DFT results

We ran r2SCAN on MnAs2 [Pnnm, #58] and found that its energy above hull is 21 meV/atom, its cohesive energy is 3.27 eV/atom, its states at Fermi level is 0.31 per eV per atom, its unenhanced Sommerfeld coefficient is 2.19 mJ/(mol K²) and its density is 6.13 g/cm³.
When ZrGe2O6 [C2/c, #15] is calculated with r2SCAN, the vibrational entropy (50 K) is 14.4 J/(mol K), the vibrational entropy (100 K) is 45.9 J/(mol K), the vibrational entropy (200 K) is 114.3 J/(mol K), the vibrational entropy (298 K) is 171.9 J/(mol K), the vibrational entropy (600 K) is 300.6 J/(mol K) and the vibrational entropy (1000 K) is 407.7 J/(mol K).
We ran r2SCAN on BaLu2S4 [Pnma, #62] and found that its vibrational entropy (50 K) is 27.3 J/(mol K), its vibrational entropy (100 K) is 81.2 J/(mol K), its vibrational entropy (200 K) is 172.2 J/(mol K), its vibrational entropy (298 K) is 235.2 J/(mol K), its vibrational entropy (600 K) is 352.8 J/(mol K) and its vibrational entropy (1000 K) is 441.0 J/(mol K).
We ran r2SCAN on Au5Ga4 [I4/m, #87] and found that its energy above hull is 115 meV/atom, its cohesive energy is 3.25 eV/atom, its states at Fermi level is 0.32 per eV per atom, its unenhanced Sommerfeld coefficient is 6.93 mJ/(mol K²), its density is 11.38 g/cm³ and its formation energy with spin-orbit coupling is -0.097 eV/atom.
We ran r2SCAN on Y3GaSi [Cmmm, #65] and found that its energy above hull is 31 meV/atom, its cohesive energy is 4.68 eV/atom, its states at Fermi level is 0.38 per eV per atom, its unenhanced Sommerfeld coefficient is 4.55 mJ/(mol K²) and its density is 4.92 g/cm³.
We ran PBEsol+DMFT on Ba3Nb2ZrO9 [P-3m1, #164] and found that its electronic heat capacity coefficient γ is 14.38 mJ/(mol K²).
We ran r2SCAN on MgCo6P4 [P-6m2, #187] and found that its vibrational entropy (50 K) is 8 J/(mol K), its vibrational entropy (100 K) is 47 J/(mol K), its vibrational entropy (200 K) is 152 J/(mol K), its vibrational entropy (298 K) is 239 J/(mol K), its vibrational entropy (600 K) is 416 J/(mol K) and its vibrational entropy (1000 K) is 552 J/(mol K).
When ScRu2Al [P4/mmm, #123] is calculated with r2SCAN, the energy above hull is 8 meV/atom, the cohesive energy is 5.68 eV/atom, the states at Fermi level is 0.87 per eV per atom, the unenhanced Sommerfeld coefficient is 8.20 mJ/(mol K²) and the density is 7.72 g/cm³.
We ran r²SCAN+U on BiMn2PtO8 [Cmmm, #65] and found that its energy above hull is 93 meV/atom, its states at Fermi level is 0.09 per eV per atom, its unenhanced Sommerfeld coefficient is 2.6 mJ/(mol K²), its density is 8.06 g/cm³ and its formation energy with spin-orbit coupling is -1.307 eV/atom.
We ran r²SCAN+U+rVV10 on Rb3CuMn2Br9 [P-3m1] and found that its energy above hull is 24 meV/atom, its states at Fermi level is 0.14 per eV per atom, its unenhanced Sommerfeld coefficient is 4.8 mJ/(mol K²) and its density is 4.42 g/cm³.
When α-Zr5Si4 is calculated with r2SCAN, the vibrational entropy (50 K) is 11.7 J/(mol K), the vibrational entropy (100 K) is 57.6 J/(mol K), the vibrational entropy (200 K) is 156.6 J/(mol K), the vibrational entropy (298 K) is 231.3 J/(mol K), the vibrational entropy (600 K) is 378.9 J/(mol K) and the vibrational entropy (1000 K) is 491.4 J/(mol K).
When B2 NdTl is calculated with r2SCAN (remark: 4f levels left out), the energy above hull is 0.0 meV/atom, the states at Fermi level is 0.61 per eV per atom, the unenhanced Sommerfeld coefficient is 2.86 mJ/(mol K²), the density is 9.86 g/cm³ and the formation energy with spin-orbit coupling is -0.550 eV/atom.
We ran r²SCAN+rVV10 on TeSe5 [C2, #5] and found that its isochoric heat capacity (50 K) is 69.6 J/(mol K), its isochoric heat capacity (100 K) is 112.8 J/(mol K), its isochoric heat capacity (200 K) is 138.0 J/(mol K), its isochoric heat capacity (298 K) is 144.0 J/(mol K), its isochoric heat capacity (600 K) is 148.2 J/(mol K) and its isochoric heat capacity (1000 K) is 149.4 J/(mol K).
We ran r²SCAN+rVV10, harmonic on KWO3 [Pm-3m, #221] and found that its ratio of the lowest phonon gap's upper edge to its lower (1 if there is no gap) by r2SCAN is 1.13, its zero-point energy by r2SCAN is 66.4 meV per atom, its vibrational entropy at 298 K by r2SCAN is 91.5 J/(mol K) and its frequency of the octahedra's tilt (negative if imaginary) by r2SCAN is 206 cm⁻¹.
We ran r²SCAN, harmonic on kyawthuite (BiSbO4) [C2/c] and found that its ratio of the lowest phonon gap's upper edge to its lower (1 if there is no gap) by r2SCAN is 1.06, its zero-point energy by r2SCAN is 65.4 meV per atom and its vibrational entropy at 298 K by r2SCAN is 126.0 J/(mol K).
When CmS [Fm-3m, #225] is calculated with r2SCAN, the energy above hull is 0.0 meV/atom, the cohesive energy is 5.51 eV/atom, the states at Fermi level is 0.48 per eV per atom, the unenhanced Sommerfeld coefficient is 1.35 ×10⁻⁴ k_B/K per atom, the density is 10.4 g/cm³ and the net moment is 0.00 μB per formula unit.